Computed values

At the r2SCAN+rVV10 level, orthorhombic Cs₃GaTe₄ (Imm2) shows a nearest neighbours (Ga–Te) of 2.56 Å, a nearest neighbours (Cs–Ga) of 3.68 Å and a nearest neighbours (Cs–Te) of 3.81 Å.

According to r2SCAN+rVV10, monoclinic RbKAgCl₃ (P2₁/m) has a nearest neighbours (Ag–Cl) of 2.53 Å, a nearest neighbours (K–Cl) of 3.03 Å and a nearest neighbours (Rb–Cl) of 3.19 Å.

According to r2SCAN meta-GGA, tetragonal YScRh₄Ga₂ (P4/mmm) has a nearest neighbours (Rh–Ga) of 2.69 Å, a nearest neighbours (Sc–Rh) of 2.69 Å and a nearest neighbours (Y–Rh) of 2.77 Å.

At the r2SCAN meta-GGA level, Ag2Zr(PO4)2 (P-3) shows a nearest neighbours (P–O) of 1.50 Å, a nearest neighbours (Zr–O) of 2.09 Å and a nearest neighbours (Ag–O) of 2.22 Å.

At the r2SCAN meta-GGA level, hexagonal Sc₃CuAl₃Ge₂ (P6̄2m) shows a nearest neighbours (Cu–Al) of 2.54 Å, a nearest neighbours (Al–Ge) of 2.62 Å and a nearest neighbours (Sc–Cu) of 2.71 Å.

According to r2SCAN+U+rVV10, trigonal RbCaMn₂I₈ (P3̄) has a nearest neighbours (Mn–I) of 2.66 Å, a nearest neighbours (Ca–I) of 3.09 Å and a nearest neighbours (Rb–I) of 4.19 Å.

At the r2SCAN meta-GGA level, rhombohedral MgRh₃In₃ (R3̄m) shows a nearest neighbours (Rh–In) of 2.73 Å and a nearest neighbours (Mg–Rh) of 2.74 Å.

According to r2SCAN meta-GGA, monoclinic Ag₅Au₅Sn₂ (C2/m) has a nearest neighbours (Ag–Ag) of 2.87 Å, a nearest neighbours (Ag–Au) of 2.88 Å, a nearest neighbours (Au–Sn) of 2.89 Å and a nearest neighbours (Au–Au) of 2.95 Å.

According to r2SCAN meta-GGA, tetragonal ordered Hf₀.₅Ti₀.₅Ta₀.₅Nb₀.₅ (P4mm) has a nearest neighbours (Ti–Nb) of 2.81 Å, a nearest neighbours (Ta–Nb) of 2.82 Å and a nearest neighbours (Hf–Ta) of 3.00 Å.

According to r2SCAN+rVV10, monoclinic Na₃Pa₂PuTe₆ (C2/m) has a nearest neighbours (Pa–Te) of 3.12 Å, a nearest neighbours (Na–Te) of 3.17 Å and a nearest neighbours (Pu–Te) of 3.17 Å.

At the r2SCAN meta-GGA level, trigonal Hf₃Mn₈In (P3m1) shows a nearest neighbours (Mn–Mn) of 2.51 Å, a nearest neighbours (Hf–Mn) of 2.95 Å, a nearest neighbours (Hf–Hf) of 2.96 Å and a nearest neighbours (Mn–In) of 2.98 Å.

At the r2SCAN meta-GGA level, Ag8P (I4/mmm) shows a nearest neighbours (Ag–Ag) of 2.87 Å and a nearest neighbours (Ag–P) of 2.88 Å.

According to r2SCAN+rVV10, NaHI2 (Pnma) has a nearest neighbours (H–I) of 1.85 Å and a nearest neighbours (Na–I) of 3.15 Å.

According to r2SCAN meta-GGA, monoclinic Ni₂PtCu₂Zn₂ (C2/m) has a nearest neighbours (Ni–Cu) of 2.50 Å, a nearest neighbours (Ni–Zn) of 2.52 Å and a nearest neighbours (Ni–Pt) of 2.56 Å.

According to r2SCAN+rVV10, triclinic C₁₄H₅AsO₅S₂W (P1̄) has a nearest neighbours (H–C) of 1.08 Å, a nearest neighbours (C–O) of 1.15 Å, a nearest neighbours (C–C) of 1.35 Å, a nearest neighbours (C–S) of 1.72 Å, a nearest neighbours (C–As) of 1.84 Å and a nearest neighbours (W–C) of 1.98 Å.

According to r2SCAN meta-GGA, hexagonal Ta₃CrB₈ (P6/mmm) has a nearest neighbours (B–B) of 1.77 Å, a nearest neighbours (Cr–B) of 2.33 Å and a nearest neighbours (Ta–B) of 2.41 Å.

At the r2SCAN+rVV10 level, monoclinic C₄H₁₀Cl₂N₁₀Zn (C2/c) shows a nearest neighbours (N–H) of 1.01 Å, a nearest neighbours (C–H) of 1.08 Å, a nearest neighbours (C–N) of 1.30 Å, a nearest neighbours (Zn–N) of 2.00 Å and a nearest neighbours (Zn–Cl) of 2.27 Å.

According to r2SCAN meta-GGA, ScZrP2 (P4/mmm) has a nearest neighbours (Sc–P) of 2.64 Å and a nearest neighbours (Zr–P) of 2.64 Å.

At the r2SCAN+U level, monoclinic PbNi₂F₉ (C2) shows a nearest neighbours (Ni–F) of 1.80 Å and a nearest neighbours (Pb–F) of 2.07 Å.

At the r2SCAN+rVV10 level, monoclinic Ba₆SbI₅ (C2/m) shows a nearest neighbours (Ba–Sb) of 3.36 Å and a nearest neighbours (Ba–I) of 3.48 Å.

At the r2SCAN+rVV10 level, cubic Ca₁₂Bi₄N₃S (Im3̄m) shows a nearest neighbours (Ca–N) of 2.30 Å, a nearest neighbours (Ca–S) of 2.68 Å and a nearest neighbours (Ca–Bi) of 3.52 Å.

At the r2SCAN meta-GGA level, monoclinic Y₂Ru₂Zn₃ (C2/m) shows a nearest neighbours (Ru–Ru) of 2.37 Å, a nearest neighbours (Ru–Zn) of 2.45 Å and a nearest neighbours (Y–Ru) of 3.00 Å.

According to r2SCAN meta-GGA, hexagonal YPdPb (P6̄2m) has a nearest neighbours (Pd–Pb) of 2.85 Å and a nearest neighbours (Y–Pd) of 3.07 Å.

At the r2SCAN meta-GGA level, rhombohedral Ce₅Th₃N₈ (R3̄m) shows a nearest neighbours (Th–N) of 2.54 Å and a nearest neighbours (Ce–N) of 2.57 Å.

According to r2SCAN meta-GGA, La3Ni3Ga (Cmcm) has a nearest neighbours (Ni–Ga) of 2.48 Å, a nearest neighbours (Ni–Ni) of 2.60 Å and a nearest neighbours (La–Ni) of 2.88 Å.

At the r2SCAN meta-GGA level, tetragonal ScTi₂Pt₉ (P4/mmm) shows a nearest neighbours (Ti–Pt) of 2.72 Å, a nearest neighbours (Pt–Pt) of 2.76 Å and a nearest neighbours (Sc–Pt) of 2.79 Å.

According to r2SCAN meta-GGA, monoclinic Ag₃ZnIn₂ (C2/c) has a nearest neighbours (Ag–Zn) of 2.67 Å and a nearest neighbours (Zn–In) of 2.84 Å.

According to r2SCAN+rVV10, triclinic AlCl₄ (P1̄) has a nearest neighbours (Cl–Cl) of 2.02 Å and a nearest neighbours (Al–Cl) of 2.10 Å.

According to r2SCAN meta-GGA, cubic Fr₂NaGdF₆ (Fm3̄m) has a nearest neighbours (Gd–F) of 2.23 Å, a nearest neighbours (Na–F) of 2.37 Å and a nearest neighbours (Fr–F) of 3.25 Å.

At the r2SCAN meta-GGA level, hexagonal TmHg₃ (P6₃/mmc) shows a nearest neighbours (Tm–Hg) of 3.09 Å.

According to r2SCAN meta-GGA, orthorhombic Ta₄RhIr₃ (Pmmm) has a nearest neighbours (Ta–Ir) of 2.78 Å and a nearest neighbours (Ta–Rh) of 2.79 Å.

At the r2SCAN meta-GGA level, orthorhombic La₃Ni₆Zn₅ (Immm) shows a nearest neighbours (Ni–Zn) of 2.43 Å, a nearest neighbours (Ni–Ni) of 2.47 Å and a nearest neighbours (La–Ni) of 2.79 Å.